Calculations on a molybdenum disulfide (0001) (R3m)/GST124 (0001) (R-3m) junction, coincidence cell 2 with r2SCAN+rVV10 yield a work of separation of 0.285 J m-2, a shortest film–substrate distance of 3.52 Å and an interface dipole Δ of 0.159 eV.